Q: What does r2SCAN+rVV10 give for Cs2 S7 Sr1 U2 (I4/mmm)?
A: The size of the spin moment per uranium atom with spin-orbit interaction included is 1.05 Bohr magnetons.

Task: estimate the TM result for Cr2 O11 Ta2 (R-3m) (remark: doubtful).
Answer: electron effective mass m* 1.04 m_0

Task: estimate the r2SCAN+rVV10 result for C7H6Cl2N4 (P2_1/c).
Answer: distance between the nearest carbon and hydrogen atoms 1.09 Å, distance between the nearest carbon and nitrogen atoms 1.30 Å, shortest N–N bond length 1.34 Å, shortest C–C bond length 1.37 Å and distance between the nearest carbon and chlorine atoms 1.72 Å

Q: What does DFT (r2SCAN) give for As3 Ga1 In4 Sb2 (R3m) (+1.5% (11-20) biaxial strain, out-of-plane dimension fixed)?
A: The lowest Γ-point phonon frequency excluding acoustic modes (imaginary reported as negative) is 28.40 cm-1.